Calculated properties

Crystal; Symmetry; Case; Functional; Isomer shift at Ir nuclei with respect to a metallic Ir absorber [mm/s]
Nb2V3Ir; #194; 193Ir Mössbauer parameters; r2SCAN meta-GGA; 2.28
Mg8Ir2Sn; #71; 193Ir Mössbauer parameters; r2SCAN meta-GGA; 0.59
Ba2RhIr; R3m; 193Ir Mössbauer spectrum; r2SCAN+rVV10; 2.33
Sr2MgIr2; #71; 193Ir Mössbauer parameters; r2SCAN meta-GGA; 1.62
Mg13Ir3; R-3c; 193Ir Mössbauer spectrum; r2SCAN meta-GGA; 0.61
Ni2RhIr2; C2/m; 193Ir Mössbauer spectrum; r2SCAN meta-GGA; 0.78
LaIrSn2; Cmcm; 193Ir Mössbauer spectrum; r2SCAN meta-GGA; -0.02
PrIrIn5; P4/mmm; 193Ir Mössbauer spectrum; r2SCAN meta-GGA; -0.80
NbNiIr2; #123; 193Ir Mössbauer parameters; r2SCAN meta-GGA; 0.81
MnIrCuGa; F-43m; 193Ir Mössbauer spectrum; r2SCAN meta-GGA; 0.51
Rh9IrZn2; P4/mmm; 193Ir Mössbauer spectrum; r2SCAN meta-GGA; 0.72
YMg2Ir; #63; 193Ir Mössbauer parameters; r2SCAN meta-GGA; 1.88
Fe3IrPt4; Pmma; 193Ir Mössbauer spectrum; r2SCAN meta-GGA; -0.17
La2RhIrGa4; Amm2; 193Ir Mössbauer spectrum; r2SCAN meta-GGA; 0.70
LaV2Ir2; I4/mmm; 193Ir Mössbauer spectrum; r2SCAN meta-GGA; 2.83
Hf4Co2IrCu; #166; 193Ir Mössbauer parameters; r2SCAN meta-GGA; 1.98